Computed values

Calculations on Y2Zn3Sn in Fmmm, No. 69 with DFT (r2SCAN) yield a magnetic polarization J of 0.026 T and a spin polarization ratio at the Fermi level of -5 %. Calculations on Sr2La2Cr3MoO12 in C2/m, No. 12 with r2SCAN+U yield a magnetic polarization J of 0.098 T. With DFT (r2SCAN), we obtain for La2RuAl in Cm, No. 8 a magnetic polarization J of 0.052 T and a spin polarization ratio at the Fermi level of 0.0 %. Calculations on Cs3Cu2MnBr9 in P-3m1 with r2SCAN+U+rVV10 yield a magnetic polarization J of 0.081 T and a spin polarization ratio at the Fermi level of 90 %. Calculations on Ti3Nb3B4 in Amm2, No. 38 with DFT (r2SCAN) yield a magnetic polarization J of 0.052 T and a spin polarization ratio at the Fermi level of -10 %. Calculations on Li3CrCl6 in R-3, No. 148 with r2SCAN+U yield a magnetic polarization J of 0.17 T. With DFT (r2SCAN), we obtain for Mn2Bi3 in R-3c, No. 167 a magnetic polarization J of 0.62 T and a spin polarization ratio at the Fermi level of -24 %. With r2SCAN+U, we obtain for CH3CeO7S in P43 a magnetic polarization J of 0.081 T. Calculations on inverse spinel Ni2FeS4 in Imma, No. 74 with DFT (r2SCAN) yield a magnetic polarization J of 0.15 T and a spin polarization ratio at the Fermi level of -25 %. Calculations on MnRhZn2 in I4/mmm, No. 139 with DFT (r2SCAN) yield a magnetic polarization J of 0.91 T and a spin polarization ratio at the Fermi level of -14 %. With DFT (r2SCAN), we obtain for Ba2CuMgSb2F14 in P-1 a magnetic polarization J of 0.038 T. With r2SCAN+U, we obtain for Na3LiMn2O6 in C2/m, No. 12 a magnetic polarization J of 0.60 T. With DFT (r2SCAN), we obtain for NaCr5Se8 in C2/m a magnetic polarization J of 0.58 T. Calculations on Cr3(P2O7)2 in P-1, No. 2 with r2SCAN+U yield a magnetic polarization J of 0.099 T. Calculations on TiMn2Ir3 in Cmmm, No. 65 with DFT (r2SCAN) yield a magnetic polarization J of 1.22 T and a spin polarization ratio at the Fermi level of 84 %. With DFT (r2SCAN), we obtain for Sc6NpO12 in R-3, No. 148 a magnetic polarization J of 0.052 T.